Simulation summary

Compound; Space group; System; Functional; (PF/τ)_max (300 K) [×10¹⁰ W/(m K² s)]; (PF/τ)_max (600 K) [×10¹⁰ W/(m K² s)]; (PF/τ)_max (900 K) [×10¹⁰ W/(m K² s)]
ScBiSe3; P21/m, No. 11; conduction-band electrons; HSE06 + SOC; 4.0; 10; 16
AgSrSeF; P4/nmm, No. 129; conduction-band electrons; r2SCAN + SOC; 2.2; 5.9; 10